DFT results

crystal & symmetry & method & resistivity at 300 K of a square wire 8 nm wide in r2SCAN [μΩ cm] \\
\hline
monoclinic Sc$_{3}$CO$_{2}$ & C2/c & DFT (r2SCAN) & 31.0 \\
HoScB4 & P6/mmm & DFT (r2SCAN) & 24.3 \\